Sc₃Ni₂Al₄ in P6̄, hexagonal by r²SCAN -> interband imaginary permittivity ε″ at 3 eV 14, interband imaginary permittivity ε″ at 5 eV 8.7
HfCo₂ in Fd3̄m, cubic, point defect Ni_Co, 1/16 substitution by GGA-PBEsol -> unit cell dimension a 6.766 Å, average nearest-neighbor distance at the 6-coordinate dopant site 2.402 Å, ΔV/V (per-atom volumes) 0.405 %
TaTc (2 2 1) in Pm3̄m, cubic by r²SCAN -> E_vac − EF 4.06 eV
Ta₂VFe₃ in R3̄m, rhombohedral by GGA-PBEsol -> computed VBM–CBM gap 0.00 eV